PtAs2 in Pa-3 / r²SCAN+rVV10 / cell volume V: 214.9 Å³ / number of atoms in the cell: 12 / volume per atom: 17.91 Å³
PdGe₆₄ in R-3m / revTPSS / unit cell volume (hexagonal axes, Z = 3): 4460 Å³
zinc-blende AlP in F-43m / DFT (PBEsol) / unit cell volume (8 atoms): 164.2 Å³ / volume per atom: 20.53 Å³
PbPtO4 in Cmmm / DFT (PBEsol) / cell volume: 150.4 Å³ / number of formula units Z: 2 / volume per atom: 12.53 Å³
Hg₆Si₂O₇ in C2/m / r2SCAN meta-GGA / conventional cell volume (30 atoms): 511.8 Å³
AuIn in Pnma / r2SCAN meta-GGA / volume of the unit cell: 170.1 Å³ / number of formula units Z: 4
SrPb5Te6 in C2/m / DFT (PBEsol) / unit cell volume (Z = 2): 815.6 Å³
CoNi₃Si₄ in Pm / r2SCAN meta-GGA / volume of the conventional unit cell (8 atoms): 94.32 Å³
Al₃InO₆ in Cm / DFT (PBE) / unit cell volume (20 atoms): 217.7 Å³ / volume per atom: 10.89 Å³
BaCa3O4 in Pm-3m / DFT (PBEsol) / volume of the conventional unit cell: 127.1 Å³ / number of atoms in the cell: 8
Ba₄SrPbCa₂Se₆S₂ in P1 / PET-MAD-S 1.6 (machine-learned potential) / cell volume (16 atoms): 501.1 Å³
KCaUCl6 in P-31c / r²SCAN+U / unit cell volume: 594.4 Å³ / number of atoms in the cell: 18
In₃Na₅O₄ in C2/m / vdW-DF-cx / volume of the conventional unit cell (24 atoms): 425.2 Å³
Sc₂GaAlO₆ in P-6m2 / MACE-MPA-0 (machine-learned potential) / unit cell volume (10 atoms): 109.9 Å³
BaScSi in P4/nmm / DFT (PBEsol) / conventional cell volume: 168.5 Å³ / number of formula units Z: 2
KZn4(BO3)3 in P2/c / DFT (PBEsol) / unit-cell volume (34 atoms): 433.2 Å³ / volume per atom: 12.74 Å³